Task: estimate the PET-OMat-S (machine-learned potential) result for MgCoSn2 (Cmcm).
Answer: unit cell volume (16 atoms) 312.9 Å³

Q: What does r2SCAN+rVV10 give for ClH2I3La2 (P3m1)?
A: The unit cell volume is 224.1 Å³ and the number of atoms in the cell is 8.

Q: What does TM give for LaZrNbO6 (P-31c)?
A: The volume of the unit cell is 258.3 Å³ and the number of formula units Z is 2.

Task: estimate the DFT-r2SCAN result for chromium selenide (Cr7Se8) (C2/m).
Answer: cell volume (30 atoms) 589.2 Å³

Task: estimate the DFT-r2SCAN result for yttrium gallium nitride (Y5GaN6) (P-6m2).
Answer: unit cell volume (12 atoms) 195.7 Å³ and volume per atom 16.31 Å³

Task: estimate the PET-OMat-S (machine-learned potential) result for LiFeS2 (C2/m).
Answer: volume of the unit cell (8 atoms) 113.4 Å³ and volume per atom 14.17 Å³

Task: estimate the r2SCAN+U result for B16Ni8O48Sn7Ti (R-3).
Answer: cell volume V (hexagonal axes) 2258 Å³, number of atoms in the cell 240 and volume per atom 9.410 Å³

Task: estimate the DFT-r2SCAN result for AgFSeSn (P4/nmm).
Answer: conventional cell volume 156.1 Å³ and number of formula units Z 2

Q: What does MS-B86bl give for BaAlBr6 (Fm-3m)?
A: The unit cell volume (32 atoms) is 1518 Å³.

Task: estimate the MACE-MPA-0 (machine-learned potential) result for ordered Sn0.2Si0.3Ge0.5 (I-4m2).
Answer: cell volume V 487.2 Å³ and number of atoms in the cell 20

Q: What does DFT-r2SCAN give for ZnAl3As4 (P63mc)?
A: The volume of the unit cell is 364.2 Å³ and the number of formula units Z is 2.

Task: estimate the r2SCAN+rVV10 result for Ag3VSeS3 (R3m).
Answer: unit cell volume (hexagonal axes, Z = 3) 633.4 Å³

Q: What does DFT-PBE give for double perovskite Cl6Cs2NaSb (Fm-3m)?
A: The unit cell volume (40 atoms) is 1317 Å³.

Task: estimate the DFT-r2SCAN result for Ag3PS3 (R3c).
Answer: unit-cell volume (hexagonal axes) 888.0 Å³, number of atoms in the cell 42 and volume per atom 21.14 Å³

Task: estimate the DFT-PBEsol result for Sr5Au2O8 (I4/mmm).
Answer: volume of the unit cell 442.5 Å³ and number of formula units Z 2

Q: What does PET-OMAD-S (machine-learned potential) give for Al3InP2Sb2 (R3m)?
A: The unit cell volume (hexagonal axes) is 619.0 Å³ and the number of formula units Z is 3.

Q: What does DFT-r2SCAN give for lithium promethium fluoride (LiPmF4) (I4_1/a)?
A: The volume of the conventional unit cell is 306.2 Å³ and the number of formula units Z is 4.

Task: estimate the DFT-HSE06 result for AsBi6La3Sb2 (C2/m).
Answer: conventional cell volume (24 atoms) 708.2 Å³

Task: estimate the DFT-HSE06 result for CaMgAu2 (C2/m).
Answer: unit cell volume (Z = 2) 179.8 Å³ and volume per atom 22.47 Å³

Task: estimate the DFT-PBEsol result for IrSb (Fm-3m).
Answer: unit cell volume (Z = 4) 155.5 Å³

Q: What does r2SCAN+SOC give for the La-Li-In compound LaLiIn5 (P4/mmm)?
A: The conventional cell volume (Z = 1) is 178.0 Å³.

Task: estimate the SevenNet-0 (machine-learned potential) result for FeI3O9 (P6_3) (remark: not the ground state).
Answer: volume of the unit cell 408.4 Å³ and number of atoms in the cell 26

Q: What does DFT-PBEsol give for Bi2OTeCl2 (P-4m2)?
A: The unit cell volume (6 atoms) is 147.3 Å³.

Task: estimate the DFT-r2SCAN result for Na4AgAsSe (Imma).
Answer: unit-cell volume (28 atoms) 673.7 Å³